[r2SCAN meta-GGA] BaMg2Pd (Cmcm), (041) surface: work function φ = 2.81 eV
[r2SCAN meta-GGA] YCu₂Si₂ (I4/mmm), (101) surface plane, outermost layer Cu, subsurface Si: work function φ = 4.85 eV
[r2SCAN meta-GGA] LaMo₆Se₄S₄ (P1), (101) surface plane, outermost layer S, subsurface Se and Mo: work function φ = 5.13 eV
[r2SCAN meta-GGA] ScPt2Sn (Fm-3m), (111) surface: work function φ = 4.65 eV